Compound  Symmetry  Method  Calculated band gap, with any spin-orbit shift, less the depth of the self-trapped hole's level [eV]
KTlZrF8 (potassium thallium zirconium fluoride)  C2/c  derived from HSE06, and from the study of self-trapping (r2SCAN, with the carrier's self-interaction removed), with any spin-orbit correction  1.64
RbGa4O(OH)3F8  Cm  derived from HSE06, and from the study of self-trapping (r2SCAN, with the carrier's self-interaction removed), with any spin-orbit correction  1.53